First-principles data

- Ag4 O3 [I41/amd, #141]: HISS unit cell volume 452.9 Å³, number of formula units Z 4
- Co4 Nb1 Ni1 [F-43m, #216]: r2SCAN unit cell volume (Z = 4) 288.0 Å³, volume per atom 12.00 Å³
- Al3 Ni3 Ru2 Si2 [Amm2, #38]: r2SCAN unit cell volume 239.5 Å³, number of formula units Z 2
- ordered CuCl0.25I0.75 [Cm, #8]: vdW-DF unit cell volume 472.6 Å³, number of atoms in the cell 16
- In3Al2GaN6 [P31m]: PET-OMat-S (machine-learned potential) unit cell volume 161.6 Å³, number of formula units Z 1
- hcp Ti: vdW-DF unit cell volume (2 atoms) 35.71 Å³
- In5GaAl2P6Sb2 [Fmm2]: r2SCAN unit cell volume 1639 Å³, number of formula units Z 4, volume per atom 25.62 Å³
- Ag1 S8 Sc5 [F-43m, #216]: PBEsol unit cell volume (Z = 4) 1195 Å³, volume per atom 21.34 Å³
- Ge1 N4 Y2 Zn1 [I-4, #82]: PBEsol unit cell volume (Z = 2) 228.7 Å³
- HfTiPt6 [P4/mmm]: r2SCAN unit cell volume 124.6 Å³, number of formula units Z 1
- Be3 Hg1 S2 Se2 [Fmm2, #42]: optPBE-vdW unit cell volume (Z = 4) 600.8 Å³
- PtBi2Se [R-3m]: r2SCAN+rVV10 unit cell volume (hexagonal axes) 298.9 Å³, number of formula units Z 3
- ordered Cs0.5K1.5S [I-42d, #122]: MACE-MPA-0 (machine-learned potential) unit cell volume 912.9 Å³, number of atoms in the cell 24, volume per atom 38.04 Å³
- Al [Im-3m, #229]: PET-MAD-S 1.6 (machine-learned potential) unit cell volume (2 atoms) 32.48 Å³
- Mg1 N2 Sn1 [I-42d, #122]: PBEsol unit cell volume 223.1 Å³, number of atoms in the cell 16
- Cu1 Mn2 Ni1 Sb2 [P-4m2, #115]: PBEsol unit cell volume 103.1 Å³, number of atoms in the cell 6